Hg2ZnTe3 (space group No. 44) was studied in r²SCAN, where its unit-cell volume (12 atoms) equals 395.8 Å³.